Calculated properties

r2SCAN meta-GGA gives berlinite (AlPO4) (P3121, #152) a unit-cell volume (Z = 3) of 232.0 Å³ and a volume per atom of 12.89 Å³.

DFT (PBEsol) gives SrAcO2I (I4mm) a unit-cell volume (10 atoms) of 248.1 Å³.

MS2 predicts that SbGaO2Se (P4mm, #99) has a unit-cell volume (5 atoms) of 81.97 Å³.

r2SCAN meta-GGA gives Fe2Al2Si3 (P-1, #2) a unit-cell volume of 199.9 Å³, a number of atoms in the cell of 14 and a volume per atom of 14.28 Å³.

HSE06 hybrid DFT gives NaLuSO (Fdd2, #43) (remark: doubtful: the cell's symmetry or starting geometry may have kept it from a lower structure) a unit-cell volume (Z = 8) of 552.2 Å³.

SevenNet-l3i5 (machine-learned potential) gives Ru6CoRh (Pm-3) a unit-cell volume of 109.7 Å³, a number of atoms in the cell of 8 and a volume per atom of 13.71 Å³.

r2SCAN+D3(BJ) predicts that C26H10N4O4 (P-1, #2) has a unit-cell volume of 473.1 Å³, a number of formula units Z of 1 and a volume per atom of 10.75 Å³.

optPBE-vdW gives ScAgSe2 (P212121, #19) a unit-cell volume (Z = 4) of 366.6 Å³ and a volume per atom of 22.91 Å³.

r2SCAN meta-GGA predicts that PaFeC2 (Amm2) has a unit-cell volume of 98.00 Å³ and a number of formula units Z of 2.

DFT (PBE) gives In2O3 (Pnma, #62) a unit-cell volume (Z = 4) of 255.0 Å³ and a volume per atom of 12.75 Å³.

r2SCAN meta-GGA predicts that La2Ni4AuSb3 (P-4m2, #115) has a unit-cell volume of 197.4 Å³ and a number of formula units Z of 1.

HSEsol predicts that Ca7Sn4VSe16 (C2/m) has a unit-cell volume of 1513 Å³ and a number of atoms in the cell of 56.

r2SCAN meta-GGA gives VBr2Cl (Fddd, #70) a unit-cell volume of 1758 Å³, a number of atoms in the cell of 64 and a volume per atom of 27.47 Å³.

DFT (PBEsol) gives KSbS2 (C2/c) a unit-cell volume (16 atoms) of 458.3 Å³.

r2SCAN meta-GGA gives Ta2Mo (P-3m1, #164) a unit-cell volume of 102.5 Å³ and a number of formula units Z of 2.

HSE06 hybrid DFT predicts that SrO2 (Cmcm, #63) has a unit-cell volume (Z = 4) of 208.3 Å³.

rev-vdW-DF2 predicts that BSe (Fmm2, #42) has a unit-cell volume of 263.7 Å³ and a number of formula units Z of 8.

DFT (PBE) predicts that Co (Fm-3m, #225) has a unit-cell volume (4 atoms) of 43.61 Å³ and a volume per atom of 10.90 Å³.

r2SCAN meta-GGA predicts that Al6GaP4As3 (R3m) has a unit-cell volume (hexagonal axes) of 901.1 Å³ and a number of formula units Z of 3.

r2SCAN meta-GGA gives CO2 phase V a unit-cell volume of 90.71 Å³ and a number of formula units Z of 4.

r2SCAN meta-GGA gives SrNiRhAs2 (P4/nmm, #129) a unit-cell volume (Z = 2) of 177.0 Å³.

HISS gives Nb2IrPt5 (I4/mmm, #139) a unit-cell volume (Z = 2) of 243.5 Å³ and a volume per atom of 15.22 Å³.

r2SCAN+U predicts that Al2WO6 (Pbcn, #60) has a unit-cell volume of 342.0 Å³ and a number of formula units Z of 4.

DFT (PBE) predicts that CsCrCl4 (C2/c, #15) has a unit-cell volume of 811.2 Å³ and a number of formula units Z of 4.

r2SCAN+rVV10 predicts that BaSr2Zn2Ga2 (R-3m) has a unit-cell volume (hexagonal axes) of 661.1 Å³, a number of atoms in the cell of 21 and a volume per atom of 31.48 Å³.

DFT (PBEsol) gives Y2GaAlAs4 (Cm, #8) a unit-cell volume of 445.4 Å³ and a number of formula units Z of 2.

DFT (PBEsol) predicts that SrSbS4 (P-1, #2) has a unit-cell volume (12 atoms) of 296.6 Å³.

r2SCAN meta-GGA gives YIrGa (Pnma, #62) a unit-cell volume (12 atoms) of 227.4 Å³.

OFR2 predicts that TaMo2Si2C5 (P3m1) has a unit-cell volume of 119.9 Å³ and a number of atoms in the cell of 10.

r2SCAN meta-GGA gives Cr2S3 (P-31c) a unit-cell volume (20 atoms) of 345.8 Å³.

r2SCAN meta-GGA gives Hf36Sn18SbP17 (P-3m1) a unit-cell volume of 1491 Å³ and a number of formula units Z of 1.

r2SCAN+rVV10 predicts that NdScTe3 (Cmcm, #63) has a unit-cell volume of 608.2 Å³ and a number of atoms in the cell of 20.